DFT results

Q: What does DFT-r2SCAN give for Ta₅Ge₃ (space group I4/mcm)?
A: The isochoric heat capacity (50 K) is 60.0 J/(mol K), the isochoric heat capacity (100 K) is 130.4 J/(mol K), the isochoric heat capacity (200 K) is 176.8 J/(mol K), the isochoric heat capacity (298 K) is 188.8 J/(mol K), the isochoric heat capacity (600 K) is 196.8 J/(mol K) and the isochoric heat capacity (1000 K) is 198.4 J/(mol K).

Task: estimate the DFT-r2SCAN result for Gd₄GeO₈ (space group Pnma).
Answer: isochoric heat capacity (50 K) 49 J/(mol K), isochoric heat capacity (100 K) 120 J/(mol K), isochoric heat capacity (200 K) 212 J/(mol K), isochoric heat capacity (298 K) 259 J/(mol K), isochoric heat capacity (600 K) 304 J/(mol K) and isochoric heat capacity (1000 K) 316 J/(mol K)

Task: estimate the r²SCAN+U result for K₄CoO₄ (space group P4₂/nmc).
Answer: isochoric heat capacity (50 K) 54.9 J/(mol K), isochoric heat capacity (100 K) 117.9 J/(mol K), isochoric heat capacity (200 K) 172.8 J/(mol K), isochoric heat capacity (298 K) 195.3 J/(mol K), isochoric heat capacity (600 K) 216.0 J/(mol K) and isochoric heat capacity (1000 K) 221.4 J/(mol K)

Task: estimate the DFT-r2SCAN result for Ca₅Al₂P₆ (space group Pbam).
Answer: isochoric heat capacity (50 K) 48 J/(mol K), isochoric heat capacity (100 K) 155 J/(mol K), isochoric heat capacity (200 K) 257 J/(mol K), isochoric heat capacity (298 K) 290 J/(mol K), isochoric heat capacity (600 K) 316 J/(mol K) and isochoric heat capacity (1000 K) 321 J/(mol K)

Task: estimate the r²SCAN+rVV10 result for Mg4CdTe5 (space group P3m1).
Answer: isochoric heat capacity (50 K) 102 J/(mol K), isochoric heat capacity (100 K) 169 J/(mol K), isochoric heat capacity (200 K) 221 J/(mol K), isochoric heat capacity (298 K) 236 J/(mol K), isochoric heat capacity (600 K) 246 J/(mol K) and isochoric heat capacity (1000 K) 248 J/(mol K)

Q: What does r²SCAN+U give for Mn₂VO₅ (space group C2/c)?
A: The isochoric heat capacity (50 K) is 22.4 J/(mol K), the isochoric heat capacity (100 K) is 64.8 J/(mol K), the isochoric heat capacity (200 K) is 122.4 J/(mol K), the isochoric heat capacity (298 K) is 151.2 J/(mol K), the isochoric heat capacity (600 K) is 183.2 J/(mol K) and the isochoric heat capacity (1000 K) is 193.6 J/(mol K).

Q: What does DFT-r2SCAN give for Er2Sn2O7 (space group Fd-3m)?
A: The isochoric heat capacity (50 K) is 38 J/(mol K), the isochoric heat capacity (100 K) is 94 J/(mol K), the isochoric heat capacity (200 K) is 172 J/(mol K), the isochoric heat capacity (298 K) is 212 J/(mol K), the isochoric heat capacity (600 K) is 255 J/(mol K) and the isochoric heat capacity (1000 K) is 267 J/(mol K).

Task: estimate the r²SCAN+rVV10 result for Ag2ZnSiTe4 (space group I-4).
Answer: isochoric heat capacity (50 K) 93.6 J/(mol K), isochoric heat capacity (100 K) 147.2 J/(mol K), isochoric heat capacity (200 K) 180.8 J/(mol K), isochoric heat capacity (298 K) 190.4 J/(mol K), isochoric heat capacity (600 K) 196.8 J/(mol K) and isochoric heat capacity (1000 K) 198.4 J/(mol K)